{"formula": "orthorhombic K3Sb(NO3)3F3", "sg": "Cmc21, No. 36", "xc": "DFT-r2SCAN", "electron m* (∥ a) [m₀]": 3.8, "electron effective mass along c [m₀]": 13}
{"formula": "trigonal Hf3Zr3NiBi2", "sg": "P31m, No. 157", "case": "neutral Zr vacancy defect (VZr), supercell size: 27 atoms", "xc": "v2-sregTM", "density of states N(E) averaged over approximately E_F ± 0.4 eV [states/eV per atom]": 0.856}
{"formula": "orthorhombic Hf2Se3S", "sg": "Pmn21, No. 31", "case": "T = 600 K", "xc": "r2SCAN+rVV10", "phonon thermal conductivity in the a direction inside one 100 nm grain [W/m-K]": 3.5, "b-axis lattice thermal conductivity of a single 100 nm grain [W/m-K]": 3.0, "lattice thermal conductivity along the c axis within a single 100 nm grain [W/m-K]": 0.48}
{"formula": "orthorhombic Ru", "sg": "Cmcm, No. 63", "xc": "HSEsol+SOC", "theoretical electronic band gap [eV]": 0.00, "experiment": "Ru (hexagonal, P63/mmc): band gap 0 eV (a metal, no gap)"}
{"formula": "LiFeBr3", "sg": "Ama2", "xc": "r2SCAN+U+rVV10 shifted to the HSE06 gap", "threshold energy for direct absorption of 1 per micrometer [eV]": 3.91, "theoretical E_onset − E_g [eV]": 0.10, "threshold energy for direct absorption of 10 per micrometer [eV]": 4.49, "direct absorption coefficient at 589 nm [per μm]": 0.00, "ideal solar cell efficiency for a 0.5 μm thick absorber with direct absorption only [%]": 0.1}
{"formula": "C12H12ClNO3", "sg": "P-1", "xc": "r2SCAN+rVV10 shifted to the HSE06 gap", "index of refraction at 589 nm along a principal axis tilted 18° from b": 1.53, "refractive index at 589 nm nearly normal to the bc plane": 1.89, "RI at 589 nm (7° from the c axis)": 2.17}
{"formula": "trigonal Mg2Al2S5", "sg": "P-3m1, No. 164", "case": "electron transport", "xc": "r2SCAN + SOC", "(PF/τ)_max (300 K) [×10¹⁰ W/(m K² s)]": 21, "(PF/τ)_max (600 K) [×10¹⁰ W/(m K² s)]": 54, "(PF/τ)_max (900 K) [×10¹⁰ W/(m K² s)]": 86}
{"formula": "trigonal Rb3CaHg2F9", "sg": "P-3m1, No. 164", "xc": "DFT-r2SCAN", "effective mass of electrons in the (001) plane [m₀]": 0.50, "electron effective mass along c [m₀]": 0.74}